BaGaAlS4 (P4/nbm, No. 125) by r2SCAN+rVV10 and r2SCAN -> effective longitudinal optical phonon frequency 33 meV
Zn2GaSbO6 (R3, No. 146) by r2SCAN meta-GGA -> effective longitudinal optical phonon frequency 66 meV
SrMg2As2 (P-3m1) by r2SCAN+rVV10 and r2SCAN -> effective longitudinal optical phonon frequency 29 meV
SrY2O4 (Fd-3m, No. 227) by r2SCAN meta-GGA -> effective longitudinal optical phonon frequency 66 meV
Ba2Zn2(PO4)2(TeO3) (P2_1/c, No. 14) by r2SCAN meta-GGA -> effective longitudinal optical phonon frequency 42 meV
GeF3 (R-3, No. 148) by r2SCAN meta-GGA -> effective longitudinal optical phonon frequency 47 meV
RuAsP (Pmn2_1, No. 31) by r2SCAN meta-GGA -> effective longitudinal optical phonon frequency 40 meV
MgCd2ZnTe4 (I-4) by r2SCAN+rVV10 and r2SCAN -> effective longitudinal optical phonon frequency 23 meV
Sb2Se3 (P2_1/c, No. 14) by r2SCAN+rVV10 and r2SCAN -> effective longitudinal optical phonon frequency 20 meV
half-Heusler TiCoSb (F-43m) by r2SCAN meta-GGA -> effective longitudinal optical phonon frequency 41 meV